First-principles data

Task: estimate the DFT (r2SCAN) result for CdBi2O6 (P-31m).
Answer: unit cell volume (Z = 1) 127.9 Å³

Task: estimate the DFT (r2SCAN) result for ScPtGaGe (Amm2).
Answer: unit cell volume 270.7 Å³, number of atoms in the cell 16 and volume per atom 16.92 Å³

Task: estimate the hybrid DFT (HSE06) result for LiZn2GaO4 (I-42m).
Answer: unit cell volume (Z = 2) 182.0 Å³

Task: estimate the DFT (r2SCAN) result for LuNi (Pnma).
Answer: unit cell volume 147.4 Å³ and number of atoms in the cell 8